Computed values

Task: estimate the DFT-r2SCAN result for orthorhombic CoIr$_2$Mo [#38].
Answer: density of electronic states g(E) within roughly 0.4 eV on either side of the Fermi level 0.587 states/eV per atom, spin polarisation in the vicinity of the Fermi level 11.85 % and largest single-site spin moment (m$_{max}$) 1.571 Bohr magnetons

Q: What does DFT-HSE06 give for a carbon interstitial (Cᵢ) in a-InGaZnO₄ (site average) (remark: this method missed its lab check; a learned potential made the glass; only 2 of 6 sites gave a value)?
A: The E$_{vert}$(0→+1) referenced to the valence band maximum is 1.11 eV, the vertical CTL (0 → +1) depth from the CBM is 1.62 eV, the E$_{vert}$(-1→0) referenced to the valence band maximum is 1.53 eV and the vertical CTL (-1 → 0) depth from the CBM is 1.13 eV.